Calculated properties

Formula	Space group	Theory	Band gap by r2SCAN with spin-orbit coupling [eV]	Topological band gap by r2SCAN [eV]
BaInBi	No. 164	r2SCAN with spin-orbit coupling	0.16	0.16